DFT results

Task: estimate the r2SCAN result for MgCoCu (P-4m2).
Answer: shear modulus μ 49 GPa and elastic modulus 127 GPa

Task: estimate the r2SCAN result for YPtAg (Cmcm).
Answer: shear modulus μ 34.4 GPa, elastic modulus 93.5 GPa, Poisson's coefficient ν 0.36, density ρ 10.6 g/cm^3, B 109 GPa and universal anisotropy index A^U 0.61